Simulation summary

rev-vdW-DF2 predicts that Sb4AsPTeS3 in Cm, monoclinic has a volume of the unit cell (20 atoms) of 509.3 Å³.
r2SCAN predicts that NbWO5 in Amm2, orthorhombic has a volume of the unit cell (Z = 2) of 188.6 Å³ and a volume per atom of 13.47 Å³.
LDA gives PbHfO3 in R3m a volume of the unit cell (hexagonal axes, 15 atoms) of 205.8 Å³.
PBE predicts that Dy2Mn4NiSi4 in C2/m has a volume of the unit cell (22 atoms) of 338.6 Å³ and a volume per atom of 15.39 Å³.
PET-OMat-S (machine-learned potential) gives MgHg2Se2Te in Imm2, orthorhombic a volume of the unit cell (Z = 2) of 379.7 Å³.
vdW-DF-cx gives Sn3Ge in Fm-3m a volume of the unit cell of 402.8 Å³, a number of formula units Z of 4 and a volume per atom of 25.17 Å³.
MACE-MPA-0 (machine-learned potential) gives FePtCo6 in P4/mmm a volume of the unit cell (Z = 1) of 94.17 Å³.
PBE gives Ge4InBiSb2Te10 in Pm a volume of the unit cell of 594.4 Å³, a number of atoms in the cell of 18 and a volume per atom of 33.02 Å³.
HSE06 predicts that HfTe3O8 in Ia-3 has a volume of the unit cell (96 atoms) of 1500 Å³.
r2SCAN+rVV10 gives Sc4SnTe3 in I4/mmm, tetragonal a volume of the unit cell of 403.5 Å³, a number of formula units Z of 2 and a volume per atom of 25.22 Å³.
PBEsol predicts that SnSi3O8 in Cmmm, orthorhombic has a volume of the unit cell of 213.2 Å³ and a number of formula units Z of 2.
r2SCAN+rVV10 predicts that Ba8Pt3P in R-3m, rhombohedral has a volume of the unit cell (hexagonal axes, Z = 3) of 1649 Å³ and a volume per atom of 45.80 Å³.
PET-OMAD-S (machine-learned potential) gives Zr5Sn3Se in P63/mcm, hexagonal a volume of the unit cell (18 atoms) of 377.2 Å³.
PBEsol predicts that NaAsTe2 in R-3m, rhombohedral has a volume of the unit cell (hexagonal axes, Z = 3) of 335.6 Å³.
GFN1-xTB (tight binding) gives ordered Ge0.125Si0.875 in I-42m, tetragonal a volume of the unit cell (16 atoms) of 356.6 Å³ and a volume per atom of 22.29 Å³.
r2SCAN gives Ca2Ni3 in Immm, orthorhombic a volume of the unit cell (10 atoms) of 177.1 Å³.
PBEsol predicts that Mo2AlN in P63/mmc has a volume of the unit cell of 100.6 Å³, a number of formula units Z of 2 and a volume per atom of 12.58 Å³.
HSE06 gives Ba2SiO4 in Fddd, orthorhombic a volume of the unit cell (Z = 8) of 978.7 Å³.
r2SCAN+U+rVV10 gives CuTcO4 in Fd-3m, cubic a volume of the unit cell of 627.4 Å³ and a number of atoms in the cell of 48.
PBEsol gives CdHg6SeTeS5 in Cm, monoclinic a volume of the unit cell (Z = 2) of 752.8 Å³.
PET-OMAD-S (machine-learned potential) predicts that LiNbPt2 in P4/mmm, tetragonal has a volume of the unit cell (Z = 1) of 57.26 Å³ and a volume per atom of 14.32 Å³.
SevenNet-l3i5 (machine-learned potential) gives rhombohedral BiFeO3 (remark: not the ground state) a volume of the unit cell (hexagonal axes) of 388.1 Å³, a number of formula units Z of 6 and a volume per atom of 12.94 Å³.
PBE+U predicts that NaGd4MnO8 in Cmmm has a volume of the unit cell (28 atoms) of 367.6 Å³.
MACE-MPA-0 (machine-learned potential) predicts that Ca8PdAu5Zn2 in Fmm2, orthorhombic has a volume of the unit cell (Z = 4) of 1646 Å³.
PBEsol predicts that Ti5Nb in Amm2, orthorhombic has a volume of the unit cell (Z = 2) of 201.6 Å³ and a volume per atom of 16.80 Å³.
r2SCAN gives HfGeO4 in Pmmm, orthorhombic a volume of the unit cell of 132.2 Å³, a number of atoms in the cell of 12 and a volume per atom of 11.02 Å³.
r2SCAN+rVV10 gives BiMgNi2O6 in R3, rhombohedral a volume of the unit cell (hexagonal axes) of 315.6 Å³ and a number of atoms in the cell of 30.
r2SCAN gives ErBe13 in Fm-3c, cubic a volume of the unit cell of 1045 Å³ and a number of atoms in the cell of 112.
PET-OMAD-S (machine-learned potential) gives Ca3Au2AgTl3 in P-62m, hexagonal a volume of the unit cell of 212.8 Å³ and a number of formula units Z of 1.
rev-vdW-DF2 gives 6R-TaSe2 a volume of the unit cell (hexagonal axes, 18 atoms) of 391.1 Å³ and a volume per atom of 21.73 Å³.
optB88-vdW predicts that TiWSi4 in F222, orthorhombic has a volume of the unit cell of 341.7 Å³ and a number of formula units Z of 4.
vdW-DF3-opt2 predicts that STe2 in Fmmm, orthorhombic has a volume of the unit cell of 358.5 Å³ and a number of atoms in the cell of 12.